compound; symmetry; system; functional; result
GaPaMoO6; P42nm; -; r²SCAN; "E_above_hull 159 meV per atom; cohesive energy of the solid 6.16 eV/atom; mass density 7.51 g cm⁻³; ΔEf with SOC -2.631 eV/atom"
γ-silicon nitride; Fd-3m; free carriers (electrons); HSE06 with spin–orbit coupling; "Seebeck coefficient at room temperature and a carrier concentration of 1e+18 cm⁻³ -466 uV/K; Seebeck coefficient at room temperature and a carrier concentration of 1e+19 cm⁻³ -272 uV/K; Seebeck coefficient at room temperature and a carrier concentration of 1e+20 cm⁻³ -104 uV/K; Seebeck coefficient at room temperature and a carrier concentration of 1e+21 cm⁻³ -26 uV/K"
Co2SnAs; P21/c; -; r²SCAN; worst-axis ρ0λ 668 ×10⁻¹⁶ Ω m²
Sr2MgS3; P-3m1; -; PET-OMat-S (machine-learned potential); "frequency of the lowest Γ-point optical mode (negative values denote imaginary frequencies) 84.44 1/cm; isotropic average of the lattice thermal conductivity tensor at room temperature 2.251 W/m-K; κL perpendicular to c at room temperature 2.111 W/m-K; c-axis component of the lattice thermal conductivity tensor at room temperature 2.530 W/m-K; orientation-averaged phonon thermal conductivity at room temperature for isotopically pure material 2.260 W/m-K"